## MgZnHf$_{4}$In$_{6}$ (C2/m, No. 12)
r2SCAN+SOC results
remark: doubtful: it includes the strain energy of another functional's geometry
mixing energy relative to MgHf$_{2}$In$_{3}$ and ZnHf$_{2}$In$_{3}$ in the Cmmm structure: 4.285 meV/atom